{"compound": "rutile ZnF2", "method": "PET-OMAD-S (machine-learned potential)", "unit cell volume [Å³]": 69.76, "number of formula units Z": 2}
{"compound": "Li2SrS2", "space_group": "I4_1/amd", "method": "HSE06", "unit cell volume (Z = 4) [Å³]": 454.3, "volume per atom [Å³]": 22.71}
{"compound": "BaSr", "space_group": "Cmmm", "method": "HSE06", "unit cell volume (4 atoms) [Å³]": 245.2, "volume per atom [Å³]": 61.31}
{"compound": "Ta5Nb4", "space_group": "Fmmm", "method": "r2SCAN", "unit cell volume (36 atoms) [Å³]": 648.7, "volume per atom [Å³]": 18.02}
{"compound": "Ni2SeTe2", "space_group": "P-1", "method": "r2SCAN", "unit cell volume [Å³]": 206.2, "number of formula units Z": 2}
{"compound": "GaAt3", "space_group": "C2/m", "method": "BEEF-vdW", "unit cell volume [Å³]": 722.9, "number of atoms in the cell": 16}
{"compound": "NbZr", "space_group": "P2_1/m", "method": "PBE", "unit cell volume [Å³]": 81.72, "number of atoms in the cell": 4}
{"compound": "stishovite (SiO2)", "method": "PBE+U", "unit cell volume [Å³]": 48.20, "number of atoms in the cell": 6, "volume per atom [Å³]": 8.033}
{"compound": "W2V5Ti", "space_group": "I4/mmm", "method": "PBEsol", "unit cell volume (Z = 2) [Å³]": 223.6, "volume per atom [Å³]": 13.97}
{"compound": "NbCrN2", "space_group": "P-6m2", "method": "PBEsol", "remark": "not the ground state", "unit cell volume [Å³]": 37.24, "number of atoms in the cell": 4}
{"compound": "Ba2MnThSe5", "space_group": "Cmc21", "method": "r2SCAN+rVV10", "unit cell volume [Å³]": 1080, "number of formula units Z": 4}
{"compound": "Ag16AlB15Se32", "space_group": "I-4", "method": "r2SCAN", "unit cell volume (Z = 2) [Å³]": 2487}